Formula	Space group	Method	Bulk elastic modulus [GPa]
CoPd3Ge4	Pm	r2SCAN	133